Calculated properties

At the r²SCAN level, Ba5In4 [C2/m] shows a plasma frequency of 1.99 eV, a rms Fermi velocity of 2.97 ×10⁵ m/s, a resistivity times mean free path of 38.9 ×10⁻¹⁶ Ω m², a lowest plasma frequency of 1.82 eV, a highest plasma frequency of 2.28 eV and a resistivity times mean free path along best axis of 32.8 ×10⁻¹⁶ Ω m². According to r²SCAN, CuMn5S8 [F-43m] has a plasma frequency of 2.08 eV, a rms Fermi velocity of 2.63 ×10⁵ m/s, a resistivity times mean free path of 34.1 ×10⁻¹⁶ Ω m² and a spin polarisation of current of 100 %.